DFT results

Mn5Br8 [C2/m] was studied in r2SCAN+U, where its calculated band gap equals 2.3 eV.

1T-lithium titanium disulfide(10-10) [P-3m1, #164] (8.8 Å film) was studied in PBEsol, where its density of states within about 0.2 eV of the Fermi energy equals 0.440 states/eV per atom.

LiCoNiSi [F-43m] was studied in r2SCAN, where its largest site-resolved magnetic moment equals 0.98 μB, its magnetic polarization J equals 0.00 T, its unsigned degree of spin polarisation at EF equals 0.0 % and its energy advantage of parallel spin alignment over the best alternative arrangement equals -66 meV per magnetic atom.

Within r2SCAN, TiGe2O6 [Pbcn, #60] is found to have a r2SCAN high-frequency relative permittivity of 5.03.

spinel lithium orthomolybdate was studied in r2SCAN, where its calculated band gap equals 4.3 eV.

BaAg2CdSb2 [P21/m, #11] was studied in r2SCAN+rVV10, where its mass density equals 7.33 g/cm^3, its energy above the lowest-energy combination of other phases equals 37 meV per atom, its cohesive energy per atom equals 3.07 eV/atom and its density of states at the Fermi level equals 0.22 per eV per atom.

A freestanding sheet of AlIn4GaTe3Se3 (+0.75% biaxial strain in its plane) was studied in PET-OMat-S (machine-learned potential), where its E(ε) − E(0) equals 0.827 meV per atom and its mean in-plane stress (σxx + σyy)/2 (negative in compression) equals 0.465 N/m.

Hf2Hg [I4/mmm, #139] was studied in r2SCAN, where its r2SCAN electron-phonon resistivity at 300 K in the lowest-resistivity direction equals 44.31 micro-ohm cm, its maximum-to-minimum directional resistivity ratio from the r²SCAN functional equals 1.69, its phonon contribution to the resistivity at 77 K (Ziman formula, r2SCAN meta-GGA) equals 11.11 micro-ohm cm, its temperature coefficient of resistivity (TCR) due to electron-phonon scattering at 300 K, calculated with r2SCAN equals 0.342 % per K, its Drude relaxation time at 300 K (r2SCAN) equals 5.9 fs and its unscreened plasma frequency ωp from the r²SCAN functional equals 4.03 eV.

La4PoO4Se [P4/mmm, #123] (temperature: 300) was studied in Boltzmann equation in PBEsol, where its directionally averaged lattice thermal conductivity κl at 300 K from the phonon BTE with PBEsol force constants equals 4.79 W/(m K).

LiY2CuGe2 [Pmmn, #59] was studied in r2SCAN, where its volume equals 19 Å³ per atom.

AlB3N4 [P-43m, #215] was studied in PBEsol (remark: without LO-TO splitting), where its highest optical phonon frequency at Γ equals 1020 cm^-1.

CaF2-type cobalt disilicide (+1% uniaxial strain along [110]) was studied in GFN1-xTB (tight binding) (remark: without LO-TO splitting), where its highest optical phonon frequency at Γ equals 337 cm^-1.

Within HSE06, LiZnGaO3 [Cmc21, #36] is found to have a formation enthalpy of -1.9 eV/atom.

Within AM05, CdMg2S3 [I-4m2, #119] is found to have a calculated band gap of 2.4 eV.

LiAuO(100) [I4/mmm, #139] (9.2 Å film) was studied in HSE06+D3(BJ)-ATM, where its calculated band gap equals 0.0 eV.

TiNbGe [P4/nmm, #129] was studied in r2SCAN, where its mass density equals 7.21 g/cm^3, its cohesive energy per atom equals 5.56 eV/atom and its density of states at the Fermi level equals 0.47 per eV per atom.